Calculated properties

| Formula | Space group | System | Functional | Result |
|---|---|---|---|---|
| Cu$_{3}$AsSe$_{2}$S$_{2}$ | C2 | - | DFT-HSE06 | calculated E$_{g}$ 0.25 eV |
| V$_{2}$WO$_{8}$ | Cm | neutral missing oxygen atom, 2a site (0.0, 0, 0.62), O-rich conditions | DFT-r2SCAN | unrelaxed formation energy E$_{f}$ 3.63 eV |
| Ni$_{5}$Co$_{2}$Sn | I4/mmm | 2.5 GPa | HSE03 | density of states within about 0.2 eV of the Fermi energy 0.402 states/eV per atom; near-E$_{F}$ spin polarization -38.35 %; highest spin moment of any atom 2.247 μ_B |
| AgCuCrF6 | C2/c | - | r2SCAN+U | heat of formation -2.22 eV/atom |